Simulation summary

Calculations on the (011) surface of BaSm2CoO5 (space group Immm) (ending in half a plane of Ba over O) with r²SCAN+U yield an E_surf of 1.11 J/m^2.
With r2SCAN, we obtain for Al5Zn3Ba2 (space group P-4m2) a color coordinate L* of 81, an a* (CIELAB colour) of 0.00, a b* of 1 and a metric chroma C*_ab of 1.
Calculations on BiGaIr2Nb2 (space group I-42d) with r2SCAN yield a bulk modulus B of 177 GPa.
Calculations on Rb4Y3NpS8 (space group R-3m) with r²SCAN+rVV10 yield an average partial charge on rubidium by Bader partitioning of 0.80 e, an average partial charge on yttrium by Bader partitioning of 2.04 e, an average partial charge on neptunium by Bader partitioning of 1.90 e and an average partial charge on sulfur by Bader partitioning of -1.40 e.